Calculations on Sc2Ru4GaTl in P4/mmm, No. 123 with GGA-PBEsol yield a unit cell volume of 124.5 Å³, a number of formula units Z of 1 and a volume per atom of 15.56 Å³.
With r²SCAN, we obtain for lithium thiophosphate in I-42m, No. 121 a unit cell volume of 312.6 Å³ and a number of formula units Z of 2.
Calculations on CsNaMgCdBi2 in Pmm2, No. 25 with HSE06 yield a unit cell volume of 219.7 Å³ and a number of formula units Z of 1.
Calculations on PtCuAl4 in Cmme, No. 67 with EAM (force field) (remark: doubtful: it relaxed to a cell whose proportions differ from the given one's by over 8%) yield a unit cell volume (24 atoms) of 394.8 Å³ and a volume per atom of 16.45 Å³.
With HSE06, we obtain for BiHg2BeF7 in Pc, No. 7 a unit cell volume of 373.6 Å³, a number of formula units Z of 2 and a volume per atom of 16.98 Å³.
With r2SCAN+rVV10, we obtain for KLiPu2Te4 in Cmcm, No. 63 a unit cell volume of 1071 Å³, a number of atoms in the cell of 32 and a volume per atom of 33.47 Å³.
Calculations on Na2ZrAs2 in P-3m1, No. 164 with GGA-PBEsol yield a unit cell volume (5 atoms) of 113.7 Å³ and a volume per atom of 22.73 Å³.
Calculations on MgAl2Ge2 in P-3m1 with GGA-PBEsol yield a unit cell volume of 97.55 Å³ and a number of atoms in the cell of 5.
Calculations on SmSI-type hafnium nitride chloride with r2SCAN+rVV10 yield a unit cell volume (hexagonal axes, 18 atoms) of 304.6 Å³ and a volume per atom of 16.92 Å³.
Calculations on RbBa2O6At in R-3, No. 148 with HSE06 yield a unit cell volume (hexagonal axes, Z = 3) of 554.8 Å³.
With GGA-PBEsol, we obtain for LuHfInN in P6_3mc, No. 186 a unit cell volume of 140.0 Å³ and a number of formula units Z of 2.
With BLYP, we obtain for Co3NiGe4 in R3, No. 146 a unit cell volume (hexagonal axes) of 336.7 Å³, a number of atoms in the cell of 24 and a volume per atom of 14.03 Å³.
Calculations on rhombohedral silver tantalate in R3c, No. 161 with rev-vdW-DF2 yield a unit cell volume (hexagonal axes, 30 atoms) of 366.3 Å³.
Calculations on YGaI2Cl2 in P-1 with LDA yield a unit cell volume of 385.2 Å³ and a number of atoms in the cell of 12.
Calculations on iron in Fm-3m, No. 225 with GGA-PBEsol (remark: doubtful) yield a unit cell volume (4 atoms) of 39.41 Å³.
With r2SCAN+rVV10, we obtain for Cd3AsAt3 in P3m1, No. 156 a unit cell volume of 252.1 Å³ and a number of atoms in the cell of 7.
With r²SCAN, we obtain for TaRh3Ge3 in Pnma, No. 62 a unit cell volume (28 atoms) of 430.4 Å³.
Calculations on MoPd3 in I4/mmm with vdW-DF3-opt2 yield a unit cell volume of 118.5 Å³ and a number of formula units Z of 2.
Calculations on Tl2Pb2Te3 in R-3m, No. 166 with r2SCAN+rVV10 yield a unit cell volume (hexagonal axes, Z = 3) of 722.4 Å³ and a volume per atom of 34.40 Å³.
Calculations on CaPbTi2O6 in P4mm with OFR2 yield a unit cell volume (10 atoms) of 120.4 Å³.
Calculations on YCrO3 in R3c with r2SCAN+U yield a unit cell volume (hexagonal axes, 30 atoms) of 333.3 Å³.
Calculations on niobium nitride in I4_1md, No. 109 with rSCAN yield a unit cell volume of 88.40 Å³, a number of formula units Z of 4 and a volume per atom of 11.05 Å³.
With GGA-PBEsol, we obtain for Sc2AuSi3 in P-6m2, No. 187 a unit cell volume of 99.95 Å³ and a number of formula units Z of 1.
Calculations on Na3CuO2 in Ibam with r²SCAN yield a unit cell volume (24 atoms) of 322.6 Å³.